compound & method & conventional cell volume \\
\hline
CdAl2O4 (R-3, hexagonal axes, Z = 18) & experiment & 1676 Å³, or 13.30 Å³ per atom \\
HfS2 (CdI2 type, P-3m1, Z = 1) & experiment & 66.53 Å³, or 22.18 Å³ per atom \\